vdW-DF3-opt1 run on trigonal Ge₃S₅Te (P31m, No. 157) finished: volume of the conventional unit cell = 188.5 Å³, number of formula units Z = 1
HSE06 run on orthorhombic HgZn₃Te₄ (Amm2, No. 38) finished: cell volume V = 488.6 Å³, number of formula units Z = 2, volume per atom = 30.54 Å³
PBEsol run on monoclinic ordered Ta₀.₂₅Nb₀.₇₅P (Cm, No. 8) finished: conventional cell volume = 238.7 Å³, number of atoms in the cell = 16, volume per atom = 14.92 Å³
SevenNet-l3i5 (machine-learned potential) run on ZrSi3C4 (P3m1) finished: conventional cell volume (Z = 1) = 95.96 Å³, volume per atom = 11.99 Å³
PBE run on WO3 (Cmcm) finished: volume of the conventional unit cell = 230.1 Å³, number of formula units Z = 4
r²SCAN+rVV10 run on monoclinic AgSCl (Cm, No. 8) finished: cell volume (Z = 4) = 271.9 Å³, volume per atom = 22.66 Å³
r²SCAN+U run on monoclinic BaCa₂CoF₈ (P2/m, No. 10) finished: conventional cell volume = 171.0 Å³, number of formula units Z = 1, volume per atom = 14.25 Å³
HSEsol run on monoclinic NiAg₅In₄ (C2/m, No. 12) finished: cell volume = 398.7 Å³, number of atoms in the cell = 20, volume per atom = 19.93 Å³
PBEsol run on Ca4NAsTe (Cmcm) finished: unit-cell volume = 670.6 Å³, number of formula units Z = 4, volume per atom = 23.95 Å³
r2SCAN run on rhombohedral TlPd₂Te₃ (R3̄m, No. 166) finished: unit cell volume (hexagonal axes, Z = 6) = 1032 Å³
r2SCAN run on Sn4Ge7Si (P3m1) finished: volume of the unit cell (Z = 1) = 317.8 Å³, volume per atom = 26.48 Å³
PBE run on orthorhombic ZnTeO₄ (Pnma, No. 62) finished: volume of the unit cell = 338.1 Å³, number of formula units Z = 4
SevenNet-l3i5+D3(BJ) (machine-learned potential) run on monoclinic C₃H₅AuIN (P2₁/m, No. 11) (remark: doubtful: it relaxed to a cell whose proportions differ from the given one's by over 8%) finished: cell volume = 288.6 Å³, number of formula units Z = 2, volume per atom = 13.12 Å³
MACE-MPA-0 (machine-learned potential) run on In2SnSe (Pmn21) finished: cell volume V (8 atoms) = 271.9 Å³
r²SCANh run on 1:2 ordered perovskite Ba₃MgTa₂O₉ finished: cell volume V (15 atoms) = 204.5 Å³, volume per atom = 13.63 Å³
r2SCAN run on orthorhombic Pt₅Ga₃ (Cmmm, No. 65) finished: unit cell volume = 238.1 Å³, number of formula units Z = 2